Computed values

Compound & Space group & Theory & Remark & Result \\
\hline
Sc2SeO & R-3m & MACE-MPA-0 (machine-learned potential) & - & volume of the conventional unit cell (hexagonal axes) 184.8 Å³; number of atoms in the cell 12 \\
ZrAgZn4 & No. 216 & vdW-DF3-opt2 & - & volume of the conventional unit cell (24 atoms) 379.0 Å³ \\
LaIr3 & No. 166 & r²SCAN & - & volume of the conventional unit cell (hexagonal axes, 36 atoms) 667.4 Å³ \\
CaHf2W2S6 & No. 123 & GGA-PBEsol & - & volume of the conventional unit cell 208.8 Å³; number of formula units Z 1; volume per atom 18.98 Å³ \\
rhombohedral Bi2Se3 & No. 166 & B3LYP & it relaxed far from the starting structure & volume of the conventional unit cell (hexagonal axes, 15 atoms) 671.7 Å³; volume per atom 44.78 Å³ \\
CdZrCSe & No. 156 & r2SCAN+SOC & - & volume of the conventional unit cell (Z = 1) 91.42 Å³ \\
Al5AsSb4 & No. 82 & LDA & - & volume of the conventional unit cell 549.2 Å³; number of atoms in the cell 20 \\
PdAuNiSn2 & No. 156 & rMS-RPBEl & - & volume of the conventional unit cell (Z = 1) 91.31 Å³; volume per atom 18.26 Å³ \\
chalcopyrite-type CuPN2 & - & rev-vdW-DF2 & - & volume of the conventional unit cell 154.7 Å³; number of formula units Z 4 \\
K3RbAg2Sb2 & No. 6 & MACE-MPA-0 (machine-learned potential) & - & volume of the conventional unit cell (8 atoms) 286.6 Å³; volume per atom 35.83 Å³ \\
Ga2Al3As4Sb & No. 160 & GFN1-xTB (tight binding) & - & volume of the conventional unit cell (hexagonal axes) 703.5 Å³; number of formula units Z 3 \\
La3Ir2PdSn3 & No. 189 & r²SCAN & - & volume of the conventional unit cell 209.8 Å³; number of formula units Z 1 \\